DFT results

V8Ga [Fmmm] by DFT (r2SCAN) -> unit cell volume 490.3 Å³, number of formula units Z 4
tetragonal LaAuZn3 [I4mm] by DFT (r2SCAN) -> conventional cell volume 200.8 Å³, number of formula units Z 2
monoclinic Si2GeP4 [P2_1/m] by DFT-PBE -> cell volume 315.5 Å³, number of atoms in the cell 14
GeSi7 [P-4m2] by LAK -> unit cell volume 166.3 Å³, number of formula units Z 1
Cu2ZnSiSe4 [I-4] by DFT-PBE -> cell volume 349.1 Å³, number of formula units Z 2
tetragonal W3Ge2 [I4/mmm] by DFT (r2SCAN) -> unit cell volume 153.9 Å³, number of atoms in the cell 10
cubic Mg4Ir7Ge6 [Im-3m] by DFT (r2SCAN) -> unit-cell volume 530.4 Å³, number of atoms in the cell 34
cubic LiRh2Ga [Fm-3m] by DFT (r2SCAN) -> volume of the unit cell 204.5 Å³, number of formula units Z 4
scheelite-type calcium molybdate by DFT-PBEsol -> unit cell volume 305.9 Å³, number of formula units Z 4
Ag2CdSiS4 [I-42m] by HSE06+D3 -> volume of the unit cell 344.0 Å³, number of formula units Z 2
orthorhombic Ca2ScO3 [Immm] by MS1 -> unit cell volume (12 atoms) 156.0 Å³, volume per atom 13.00 Å³
In3AlSbAs3 [Pmm2] by DFT (r2SCAN) -> unit cell volume 228.7 Å³, number of formula units Z 1, volume per atom 28.59 Å³
trigonal CsLiTeBr6 [P312] by r2SCAN+rVV10 -> unit cell volume (Z = 1) 341.0 Å³, volume per atom 37.89 Å³
rhombohedral Ca5SiSb2 [R-3m] by DFT (r2SCAN) -> volume of the unit cell (hexagonal axes) 787.7 Å³, number of formula units Z 3, volume per atom 32.82 Å³
tetragonal holmium chromate [I4_1/amd] by r2SCAN+U -> conventional cell volume (Z = 4) 310.6 Å³
NaPt [P-6m2] by DFT (r2SCAN) -> unit-cell volume 33.02 Å³, number of formula units Z 1, volume per atom 16.51 Å³
rhombohedral In2NP [R3m] by PET-OMAD-S (machine-learned potential) -> unit-cell volume (hexagonal axes, Z = 3) 242.0 Å³, volume per atom 20.17 Å³
hexagonal Ni3RuIr3 [P6_3/m] by DFT (r2SCAN) -> cell volume 177.5 Å³, number of atoms in the cell 14
triclinic ZnGa7Al8Sb16 [P1] by HSEsol -> unit-cell volume (Z = 1) 908.2 Å³
CsCeCdSe3 [Cmcm] by DFT (r2SCAN) -> conventional cell volume (Z = 4) 817.4 Å³
tetragonal NaYOs3Si3 [P4/nmm] by DFT (r2SCAN) -> unit cell volume 284.8 Å³, number of formula units Z 2
monoclinic TaOI2Br [C2/m] by r2SCAN+rVV10 -> unit cell volume 584.0 Å³, number of atoms in the cell 20, volume per atom 29.20 Å³
CsCl-type ThBi by DFT-PBE -> cell volume 61.32 Å³, number of formula units Z 1
CdHg2ZnTe4 [P-4m2] by r2SCAN+rVV10+SOC -> cell volume V (8 atoms) 262.1 Å³, volume per atom 32.76 Å³
tetragonal Ta5Mo [P4/mmm] by EAM (force field) -> unit cell volume 105.3 Å³, number of formula units Z 1
Re3FePdNi3 [P4mm] by SevenNet-l3i5 (machine-learned potential) -> unit-cell volume (Z = 1) 105.6 Å³
Mg2Cr3MoO8 [R-3m] by DFT (r2SCAN) -> volume of the unit cell (hexagonal axes, Z = 3) 449.4 Å³
hexagonal TiH2I3 [P6_3/mmc] by r2SCAN+U+rVV10 -> unit-cell volume 373.3 Å³, number of formula units Z 2
monoclinic Mg2HgC3N6 [C2/m] by PET-OMAD-S (machine-learned potential) -> volume of the conventional unit cell 281.8 Å³, number of atoms in the cell 24
triclinic MnAl30GeO48 [P1] by PBE0 -> volume of the conventional unit cell 670.4 Å³, number of formula units Z 1, volume per atom 8.380 Å³
hexagonal Sc3Hf3MnTe2 [P-62m] by DFT-PBEsol -> cell volume V 184.9 Å³, number of formula units Z 1
monoclinic bismuth tribromide [C2/m] by rev-vdW-DF2 -> unit cell volume (Z = 4) 569.0 Å³